DFT results

| compound | space group | case | method | remark | result |
|---|---|---|---|---|---|
| cubic LaH₂(110)/trigonal Ho₂O₂Se(0001) interface | - | - | r2SCAN+rVV10 | this method failed a lab check: work of separation | interface separation energy 0.84 J/m² |
| NaLuS₂ | R3̄m, rhombohedral | +3% (0001) biaxial strain | hybrid DFT (HSE06) | - | calculated bandgap 3.44 eV |
| HfTaMo₆ | Amm2, orthorhombic | - | DFT (r2SCAN) | - | C44 70.4 GPa; C55 133 GPa; C66 75.5 GPa |
| Ta₃W | P4/mmm, tetragonal | - | DFT (r2SCAN) | - | V/N 17.4 Å3/atom |
| NaBa₄Sb₃O₁₂ | Im3̄m, cubic | K on the Ba site (K_Ba) | r2SCAN with HSE06 band edges | further charges may be stable | PL FWHM (300 K, electron capture, initial charge 0) 0.62 eV |
| fcc Ag(100) contact on cubic ZnAl₂O₄(100), lattice match 3 | - | - | r2SCAN+rVV10 with HSE06 band edges | this method failed a lab check: a barrier's change between two metals on one substrate | electron barrier height 2.82 eV; hole barrier height 3.22 eV |
| BaSiF6 | R-3m | - | HSE06+BSE | - | binding energy of the lowest zero-momentum exciton 1.664 eV; refractive index at 589 nm including excitonic effects 1.520 |
| Ca3ScSe4 | Cmmm | - | DFT (r2SCAN) | - | Drude plasma energy ħΩ_p 2.90 eV; root mean square (RMS) electron velocity on the Fermi surface 5.08 ×10⁵ m/s; electrical resistivity times electron MFP 30.1 ×10⁻¹⁶ Ω m²; ħω_p,min 2.67 eV; max. plasma freq. 3.22 eV; resistivity scaling figure of merit ρλ for the best axis 24.4 ×10⁻¹⁶ Ω m² |
| MnCr₂GeTe₆ | R3, rhombohedral | - | r2SCAN+rVV10 | - | calculated bandgap 0.00 eV |
| Ni₂RhPt | I4/mmm, tetragonal | - | DFT (r2SCAN) | - | net spin moment 0.77 Bohr magnetons per atom |
| Na₂LiInBr₄ | Cmcm, orthorhombic | - | r2SCAN+rVV10 | - | energy separation between the two highest valence bands 0.00 eV |
| BaCaMgSb₂ | Cmc2₁, orthorhombic | - | HSE06 with spin–orbit coupling | - | ratio of electrical conductivity to relaxation time at 300 K without doping 4.7e-06 ×10¹⁸ per Ω m s; ratio of electrical conductivity to relaxation time at 600 K without doping 0.0062 ×10¹⁸ per Ω m s; ratio of electrical conductivity to relaxation time at 900 K without doping 0.087 ×10¹⁸ per Ω m s |
| ErCu4Au | F-43m | (100) surface, ending in half a plane of Au over 2 Cu | DFT (r2SCAN) | - | WF 4.48 eV |
| Fr₃MnH₅ | I4/mcm, tetragonal | - | r2SCAN+rVV10 | - | average Bader volume per Fr atom 42.5 Å³; average Bader volume per Mn atom 17.6 Å³; average Bader volume per H atom 15.0 Å³ |
| K₂HfO₃ | Cmcm, orthorhombic | - | r2SCAN0, of the electrons alone, at long wavelengths | - | optical anisotropy Δn 0.081; refraction index 1.641 |
| Co₁₃Pd₃ | Amm2, orthorhombic | - | DFT (r2SCAN) | - | formation energy per atom 0.07 eV per atom |
| RuO4 | C2/c | at 3 GPa | HSE06+D3 | - | calculated bandgap 3.64 eV |
| ZrNbGa | I4/mmm, tetragonal | - | SevenNet-0 (machine-learned potential) | - | V/N 19.3 Å3/atom |
| orthorhombic TiNiSi | Pnma | neutral Ni-on-Ti antisite, 24-atom cell, from the pure elements | MACE-MPA-0 (machine-learned potential) | - | formation energy 1.58 eV |
| kesterite Cu₂ZnGeTe₄ | - | Cu vacancy (V_Cu), site at 0 0 0, multiplicity 2, Wyckoff letter a | r2SCAN+rVV10 with HSE06 band edges | - | charge-state transition level (0/−) referenced to the VBM 0.02 eV; charge-state transition level (0/−) under the CBM 0.53 eV |
| ZrO₂ | C2/m, monoclinic | - | DFT (r2SCAN) | - | DOS effective mass m_d* of the conduction band 1.6 m0; CB effective density of states at 300 K 5.1e+19 cm^-3; energy separation to the next conduction band 0.70 eV; hole effective mass m_h* 2.6 m0; hole DOS effective mass 3.3 m0; effective valence band density of states (300 K) 1.5e+20 cm^-3 |
| ErSF | P4/nmm | at 600 K | DFT (r2SCAN) | - | lattice thermal conductivity along the a axis within a single 100 nm grain 2.2 W m-1 K-1; b-axis κ_ph within one 100 nm crystallite 2.2 W m-1 K-1; lattice contribution to the thermal conductivity along c within one grain of size 100 nm 1.7 W m-1 K-1 |
| hexagonal TaB₂(101̄2) contact on tetragonal CdSnP₂(101) | - | - | r2SCAN+rVV10 with HSE06 band edges | this method failed a lab check: a barrier's change between two metals on one substrate | electron barrier height 0.52 eV; hole barrier height 0.68 eV |
| YNb₂B₆ | P6/mmm, hexagonal | - | DFT-PBEsol | - | calculated bandgap 0.00 eV |